DFT results

HSE06 predicts that CuNiSbS4 [Imma] has a calculated direct gap Eg^dir of 0.68 eV and a calculated band gap in the presence of spin-orbit coupling of 0.67 eV.
r2SCAN+U+rVV10 gives Bi2Ni2O5 [I4/mmm] a cell volume per atom of 14 Å³ per atom.
r2SCAN gives LaScMg2 [P4/mmm] an absorptive part ε2 of the interband dielectric function averaged from 800 to 2500 nm of 37.
r2SCAN+rVV10 shifted to the HSE06 gap predicts that Ca7SCl12 [R-3] has an absorption threshold for vertical transitions at α = 1 μm⁻¹ of 6.10 eV, a calculated absorption edge offset above Eg of 0.03 eV, an absorption threshold for vertical transitions at α = 10 μm⁻¹ of 6.25 eV, an α_dir(589 nm) of 0.00 per μm and a maximum theoretical PV efficiency for a 0.5-micrometer-thick absorber (direct absorption only) of 0.0 %.
r2SCAN gives In4NAs3 [Pmm2] (constrained to the In4NP3 lattice) a lowest zone-center optical phonon frequency (negative if imaginary) of 36.89 cm-1.
r2SCAN+rVV10 gives 1T-ZrS2 [P-3m1] a one-dimensional rms displacement of Zr atoms at 298 K of 0.104 Å and a one-dimensional rms displacement of S atoms at 298 K of 0.098 Å.
DD-r2SCANH with spin-orbit coupling predicts that CuZn2GaS4 [I-42m] has a calculated electronic band gap of 2.9 eV.
r2SCAN+rVV10 gives NaYSnCl6 [P-31c] a cell volume per atom of 28 Å³ per atom.
r2SCAN gives Sr2YAsO6 [R-3] a Vzz at the As nucleus of 0.094 ×10²¹ V/m², a (Vxx − Vyy)/Vzz at the As site of 0.00, an As NQCC (absolute value) of 0.710 MHz, a highest ν_NQR(As) of 0.355 MHz, a Vzz at the O nucleus of 8.91 ×10²¹ V/m² and a (Vxx − Vyy)/Vzz at the O site of 0.10.
r2SCAN with HSE06 band edges gives Cu_i in β-SiC a charge-state transition level (0/+1) under the CBM of 0.04 eV.
r2SCAN gives CaNi3P2 [C2/m] an ε″ (interband, 3 eV) of 8.4 and an ε″ (interband, 5 eV) of 6.9.
HSE06 predicts that H_i in O-La-Al glass (20 at.% La and 20 at.% Al, balance O) (arithmetic mean over sites) (remark: this method failed its lab check; a learned potential made the glass) has an Anderson effective correlation energy U for the 0 charge state of -2.92 eV.